With DD-PBE0, we obtain for Al2PAs [P3m1] (at 0.5 GPa) a calculated lowest direct band-gap energy E_dir of 2.623 eV.

Calculations on cubic ordered Cd0.25Zn0.75Te [P-43m] with TPSSh yield a calculated lowest direct band-gap energy E_dir of 1.791 eV.